With r²SCAN, we obtain for Ba2Si3O8 (C2/m) a unit-cell volume (26 atoms) of 352.8 Å³ and a volume per atom of 13.57 Å³. With r2SCAN+rVV10, we obtain for C30H48O (P1) a unit-cell volume (Z = 1) of 583.8 Å³. With r²SCAN, we obtain for PbRu2O6 (P-31m) a unit-cell volume of 119.8 Å³ and a number of formula units Z of 1. With HSE, we obtain for AlGa₂B₂P₅ (Cm) a unit-cell volume of 330.1 Å³ and a number of formula units Z of 2. Calculations on InGa2AlO6 (Cm) with GGA-PBEsol yield a unit-cell volume of 223.9 Å³ and a number of formula units Z of 2. Calculations on Ge₂SnN₄ (Pm) with r²SCAN yield a unit-cell volume (14 atoms) of 191.5 Å³. With GGA-PBEsol, we obtain for Sn2PbSi (P3m1) a unit-cell volume of 256.6 Å³, a number of formula units Z of 2 and a volume per atom of 32.08 Å³. With MACE-MPA-0+D3(BJ) (machine-learned potential), we obtain for ordered InSe₀.₂₅S₀.₇₅ (P6̄m2) a unit-cell volume of 447.4 Å³ and a number of atoms in the cell of 16. Calculations on antiperovskite BiMg₃N with r²SCAN yield a unit-cell volume of 84.95 Å³, a number of formula units Z of 1 and a volume per atom of 16.99 Å³. Calculations on ordered Sb₀.₅As₀.₅Bi₃ (R3m) with BLYP+D3(BJ)+SOC yield a unit-cell volume (hexagonal axes, 24 atoms) of 810.8 Å³. Calculations on CaZrNi2Sb2 (P-4m2) with GGA-PBE yield a unit-cell volume of 122.8 Å³, a number of atoms in the cell of 6 and a volume per atom of 20.46 Å³. With r2SCAN+rVV10, we obtain for CdYAsSe (P3m1) a unit-cell volume of 105.5 Å³, a number of atoms in the cell of 4 and a volume per atom of 26.38 Å³. Calculations on LuBi2O4Br (P4/mmm) with r²SCAN yield a unit-cell volume (8 atoms) of 137.3 Å³. With PET-OMAD-S (machine-learned potential), we obtain for Ti₃CN₂ (I4/mmm) a unit-cell volume (12 atoms) of 113.5 Å³. With r2SCANh, we obtain for ZrGa₁₅Zn₈O₃₂ (R3̄m) a unit-cell volume (hexagonal axes) of 1761 Å³ and a number of atoms in the cell of 168. Calculations on BaSe₃ (Cmcm) with r2SCAN+rVV10 yield a unit-cell volume (16 atoms) of 530.6 Å³. With PET-OMAD-S+D3(BJ) (machine-learned potential), we obtain for LiBeBi (P63mc) a unit-cell volume (6 atoms) of 102.3 Å³ and a volume per atom of 17.05 Å³. With r²SCAN, we obtain for InTlCaCl₄ (Cm) a unit-cell volume (14 atoms) of 431.6 Å³. With MS-PBEl, we obtain for CdZnZrLu (I4/mmm) a unit-cell volume of 340.0 Å³, a number of formula units Z of 4 and a volume per atom of 21.25 Å³. Calculations on NiDy₂BaO₅ (Immm) with r²SCAN yield a unit-cell volume of 244.1 Å³ and a number of atoms in the cell of 18. Calculations on Na2AlGaSSe3 (P1) with MACE-MPA-0 (machine-learned potential) yield a unit-cell volume (8 atoms) of 207.2 Å³. Calculations on Ti₅ZrZn₄O₁₆ (Cm) with r2SCANh yield a unit-cell volume of 577.2 Å³ and a number of formula units Z of 2. Calculations on GeSe₂O₈ (C2/m) with r2SCAN+D3(BJ) yield a unit-cell volume (22 atoms) of 304.2 Å³ and a volume per atom of 13.83 Å³. Calculations on Co₅Pt₂Fe₃ (P4/mmm) with SevenNet-l3i5 (machine-learned potential) yield a unit-cell volume (Z = 1) of 121.1 Å³ and a volume per atom of 12.11 Å³.